Rb2ScSi4O10F (I4/m, No. 87) (calculated at 300 K) was studied in r²SCAN, where its cubic-to-harmonic force ratio in percent at classical thermal displacements equals 14.